At the r2SCAN+U level, AlCo3Cu4O8 (P63/mmc, no. 194) shows a total spin moment of 0.00 μB/formula unit. According to DFT-r2SCAN, Mn2Mg2OF6 (Fd-3m, no. 227) has a total spin moment of 0.00 μB/formula unit. According to DFT-r2SCAN, C14 Co2Ta (P63/mmc, no. 194) has a total spin moment of 3.17 μB/formula unit. According to DFT-HSE06, AlNi8Gd7O16 (P-1, no. 2) (remark: the magnetic order is undecided) has a total spin moment of 41.00 μB/formula unit. At the r2SCAN+U level, CrAlO3 (P21/m, no. 11) shows a total spin moment of 0.00 μB/formula unit. According to DFT-r2SCAN, Ti5V2B12 (Immm) has a total spin moment of 0.00 μB/formula unit. According to r2SCAN+U, Y2CuO4 (I4/mmm) has a total spin moment of 0.00 μB/formula unit. At the DFT-r2SCAN level, Nb15CrSr8O48 (P1, no. 1) (remark: the magnetic order is undecided) shows a total spin moment of 1.00 μB/formula unit. At the MS-B86bl level, L12 TiCo3 (Pm-3m) (remark: doubtful) shows a total spin moment of 2.80 μB/formula unit. According to DFT-HSE06, HfMnBr6 (R-3, no. 148) has a total spin moment of 0.00 μB/formula unit. At the DFT-r2SCAN level, FeCrB (P-62m, no. 189) shows a total spin moment of 0.00 μB/formula unit. At the PBEsol+SOC level, FeNa2H4 (I4/mmm, no. 139) (remark: doubtful; another spin order may be lower) shows a total spin moment of 1.02 μB/formula unit. According to r2SCAN+rVV10, Al2CdTe4 (Pmn21, no. 31) has a total spin moment of 0.00 μB/formula unit. According to DFT-PBEsol, Ni3Pd3Fe2 (Pm, no. 6) (remark: another spin order may be lower) has a total spin moment of 8.40 μB/formula unit. At the TASK level, D03 AlFe3 shows a total spin moment of 7.93 μB/formula unit. According to TASK, RhKF6 (R-3m, no. 166) (remark: other calculations of this phase find no net moment) has a total spin moment of 2.0 μB/formula unit. At the DFT-r2SCAN level, NiBe2 (Fddd) shows a total spin moment of 0.00 μB/formula unit. According to r2SCAN+rVV10, Ge3TeSe2 (P-3m1) has a total spin moment of 0.00 μB/formula unit. At the PBE+U level, CdEu2As2 (Cmc21, no. 36) shows a total spin moment of 14.0 μB/formula unit. According to DFT-PBEsol, Ni2Mn3 (P4/mmm, no. 123) (remark: doubtful) has a total spin moment of 9.12 μB/formula unit. At the DFT-r2SCAN level, SnTi3C2 MAX phase shows a total spin moment of 0.00 μB/formula unit. At the DFT-r2SCAN level, In4B (R-3) shows a total spin moment of 0.00 μB/formula unit. According to DFT-PBE, VHfO4 (I-4m2, no. 119) (remark: another spin order may be lower) has a total spin moment of 1.00 μB/formula unit. According to MS2, LiN (Immm, no. 71) has a total spin moment of 0.00 μB/formula unit. At the DFT-r2SCAN level, InPdSc (P-62m, no. 189) shows a total spin moment of 0.00 μB/formula unit. According to DFT-r2SCAN, Ga2AuNi (P-3m1, no. 164) has a total spin moment of 0.00 μB/formula unit. At the PBE0 level, RbAlSiO4 (Pna21) shows a total spin moment of 0.00 μB/formula unit. According to HSE03, Pd3Au4Fe2 (C2/m, no. 12) (remark: another spin order may be lower) has a total spin moment of 7.43 μB/formula unit. At the DFT-r2SCAN level, AlGaLi (I4mm, no. 107) shows a total spin moment of 0.00 μB/formula unit. At the DFT-r2SCAN level, Co4Rh (R-3m, no. 166) (remark: another spin order may be lower) shows a total spin moment of 8.28 μB/formula unit. According to DFT-PBE, Al3GaNi3Si2 (I-4m2, no. 119) has a total spin moment of 0.00 μB/formula unit. At the r2SCAN+rVV10 level, 6R-TaS2 (remark: the magnetic order is undecided) shows a total spin moment of 0.00 μB/formula unit.